Calculated properties

formula  space group  functional  shear modulus [GPa]  Young's modulus [GPa]
Ba3LaZr2Ti2N8  Pm  r2SCAN+rVV10  56  146